YRu2Si2 (I4/mmm, tetragonal) was studied in PET-OMat, quasi-harmonic to first order, at constant pressure, on a structure that the potential relaxed and DFT didn't, where its constant-pressure heat capacity at 300 K from a machine-learning potential equals 111.5 J/(mol K).
CoGaAl2O6 (R3, rhombohedral) was studied in PET-OMAD, quasi-harmonic to first order, at constant pressure (on a structure that the potential relaxed and DFT didn't), where its constant-pressure heat capacity at 300 K from a machine-learning potential equals 173 J/(mol K).
Sm2CuCoO6 (R-3) was studied in a learned potential, quasi-harmonic to first order, at constant pressure, on a structure that the potential relaxed and DFT didn't, where its constant-pressure heat capacity at 300 K from a machine-learning potential equals 212 J/(mol K).
Cu2ZnGa (Pnma, orthorhombic) was studied in a learned potential, quasi-harmonic to first order, at constant pressure, on a structure that the potential relaxed and DFT didn't, where its constant-pressure heat capacity at 300 K from a machine-learning potential equals 99.6 J/(mol K).
Within PET-MAD, quasi-harmonic to first order, at constant pressure, on a structure that the potential relaxed and DFT didn't, La4MgRh6Ge6 (Im-3m) is found to have a constant-pressure heat capacity at 300 K from a machine-learning potential of 413 J/(mol K).
Within PET-OMat, quasi-harmonic to first order, at constant pressure (on a structure that the potential relaxed and DFT didn't), MgNiF4 (Cmmm, orthorhombic) is found to have a constant-pressure heat capacity at 300 K from a machine-learning potential of 127.2 J/(mol K).
Within a learned potential, quasi-harmonic to first order, at constant pressure, on a structure that the potential relaxed and DFT didn't, LaRh5Pd2In9 (Amm2, orthorhombic) is found to have a constant-pressure heat capacity at 300 K from a machine-learning potential of 418 J/(mol K).
Li2CrO2F (P-3m1, trigonal) was studied in a learned potential, quasi-harmonic to first order, at constant pressure, on a structure that the potential relaxed and DFT didn't, where its constant-pressure heat capacity at 300 K from a machine-learning potential equals 117.6 J/(mol K).
TbNi2P2 (I4/mmm, tetragonal) was studied in a learned potential, quasi-harmonic to first order, at constant pressure, on a structure that the potential relaxed and DFT didn't, where its constant-pressure heat capacity at 300 K from a machine-learning potential equals 115.0 J/(mol K).
LuGaTe2 (Fd-3m) was studied in a learned potential, quasi-harmonic to first order, at constant pressure, on a structure that the potential relaxed and DFT didn't, where its constant-pressure heat capacity at 300 K from a machine-learning potential equals 100.4 J/(mol K).
Rb2KVF6 (I4/m, tetragonal) was studied in PET-OMat, quasi-harmonic to first order, at constant pressure (on a structure that the potential relaxed and DFT didn't), where its constant-pressure heat capacity at 300 K from a machine-learning potential equals 232 J/(mol K).
Within a learned potential, quasi-harmonic to first order, at constant pressure, on a structure that the potential relaxed and DFT didn't, BeB2C2 (Cc, monoclinic) is found to have a constant-pressure heat capacity at 300 K from a machine-learning potential of 56.0 J/(mol K).
Within PET-OMAD, quasi-harmonic to first order, at constant pressure (on a structure that the potential relaxed and DFT didn't), L12 HfAl3 (Pm-3m, cubic) is found to have a constant-pressure heat capacity at 300 K from a machine-learning potential of 96.0 J/(mol K).
Within PET-OMAD, quasi-harmonic to first order, at constant pressure (on a structure that the potential relaxed and DFT didn't), Zr2GeAs (Cmcm, orthorhombic) is found to have a constant-pressure heat capacity at 300 K from a machine-learning potential of 96.4 J/(mol K).
MgMoZn8 (P-3m1) was studied in a learned potential, quasi-harmonic to first order, at constant pressure, on a structure that the potential relaxed and DFT didn't, where its constant-pressure heat capacity at 300 K from a machine-learning potential equals 246 J/(mol K).
Within a learned potential, quasi-harmonic to first order, at constant pressure, on a structure that the potential relaxed and DFT didn't, Li2Mg4Hf9N14 (P-3m1, trigonal) is found to have a constant-pressure heat capacity at 300 K from a machine-learning potential of 557 J/(mol K).
LiSc2In (Fm-3m, cubic) was studied in a learned potential, quasi-harmonic to first order, at constant pressure, on a structure that the potential relaxed and DFT didn't, where its constant-pressure heat capacity at 300 K from a machine-learning potential equals 93.2 J/(mol K).
Within a learned potential, quasi-harmonic to first order, at constant pressure, on a structure that the potential relaxed and DFT didn't, Zr2SnB2 (P-6m2, hexagonal) is found to have a constant-pressure heat capacity at 300 K from a machine-learning potential of 98.5 J/(mol K).
Within a learned potential, quasi-harmonic to first order, at constant pressure, on a structure that the potential relaxed and DFT didn't, MoFe2B2 (Pmc21, orthorhombic) is found to have a constant-pressure heat capacity at 300 K from a machine-learning potential of 98.5 J/(mol K).
Within a learned potential, quasi-harmonic to first order, at constant pressure, on a structure that the potential relaxed and DFT didn't, Ba2VSi2O7Br (P4bm, tetragonal) is found to have a constant-pressure heat capacity at 300 K from a machine-learning potential of 240 J/(mol K).
Within a learned potential, quasi-harmonic to first order, at constant pressure, on a structure that the potential relaxed and DFT didn't, Lu2ScPd3As3 (Amm2, orthorhombic) is found to have a constant-pressure heat capacity at 300 K from a machine-learning potential of 219.6 J/(mol K).
Within a learned potential, quasi-harmonic to first order, at constant pressure, on a structure that the potential relaxed and DFT didn't, CaZr4P5 (I4/m, tetragonal) is found to have a constant-pressure heat capacity at 300 K from a machine-learning potential of 224 J/(mol K).
Li3NiUO5 (Cm, monoclinic) was studied in PET-OMat, quasi-harmonic to first order, at constant pressure (on a structure that the potential relaxed and DFT didn't), where its constant-pressure heat capacity at 300 K from a machine-learning potential equals 206 J/(mol K).
Co2O3 (R-3c, rhombohedral) was studied in PET-OMAD, quasi-harmonic to first order, at constant pressure (on a structure that the potential relaxed and DFT didn't), where its constant-pressure heat capacity at 300 K from a machine-learning potential equals 84.5 J/(mol K).
Within a learned potential, quasi-harmonic to first order, at constant pressure, on a structure that the potential relaxed and DFT didn't, BaOs4Bi12 (Im-3, cubic) is found to have a constant-pressure heat capacity at 300 K from a machine-learning potential of 420 J/(mol K).
SrNdBi6 (Fm-3m, cubic) was studied in PET-OMat, quasi-harmonic to first order, at constant pressure (on a structure that the potential relaxed and DFT didn't), where its constant-pressure heat capacity at 300 K from a machine-learning potential equals 218.4 J/(mol K).
Within PET-OMAD, quasi-harmonic to first order, at constant pressure (on a structure that the potential relaxed and DFT didn't), Pd3HgTlSe2 (R-3m, rhombohedral) is found to have a constant-pressure heat capacity at 300 K from a machine-learning potential of 175.0 J/(mol K).
Within PET-OMAD, quasi-harmonic to first order, at constant pressure (on a structure that the potential relaxed and DFT didn't), Ca3PdAu2Zn3 (P-62m) is found to have a constant-pressure heat capacity at 300 K from a machine-learning potential of 224.1 J/(mol K).
W5GaSi2 (I4/mcm, tetragonal) was studied in a learned potential, quasi-harmonic to first order, at constant pressure, on a structure that the potential relaxed and DFT didn't, where its constant-pressure heat capacity at 300 K from a machine-learning potential equals 184.8 J/(mol K).
Within a learned potential, quasi-harmonic to first order, at constant pressure, on a structure that the potential relaxed and DFT didn't, MgFeB2 (Pnma, orthorhombic) is found to have a constant-pressure heat capacity at 300 K from a machine-learning potential of 74.4 J/(mol K).
LaCeTeF4 (P63mc) was studied in a learned potential, quasi-harmonic to first order, at constant pressure, on a structure that the potential relaxed and DFT didn't, where its constant-pressure heat capacity at 300 K from a machine-learning potential equals 161.7 J/(mol K).
LuU4N5 (I4/mmm, tetragonal) was studied in PET-OMat, quasi-harmonic to first order, at constant pressure (on a structure that the potential relaxed and DFT didn't), where its constant-pressure heat capacity at 300 K from a machine-learning potential equals 217 J/(mol K).